We ran r2SCAN on Lu1 O4 Y1 (space group Cm) and found that its volume is 12 Å³/atom.

We ran r2SCAN on Li4MgPt2Zn (space group P-4m2) and found that its reflectance (450 nm) is 57 %, its reflectance (550 nm) is 72 %, its reflectance (633 nm) is 72 % and its reflectance (650 nm) is 73 %.

We ran r2SCAN on La2 Mg1 Pd3 Sb4 (space group P-4m2) and found that its permittivity at 633 nm (ε1) is 6.3 and its permittivity at 633 nm (ε2) is 17.

We ran r2SCAN on In1 Mg1 Zn2 (space group Amm2) and found that its interband ε2 (0.5 eV) is 49, its interband ε2 (0.75 eV) is 37, its interband ε2 (1 eV) is 47, its interband ε2 (1.25 eV) is 47, its interband ε2 (1.5 eV) is 64 and its interband ε2 (2 eV) is 30.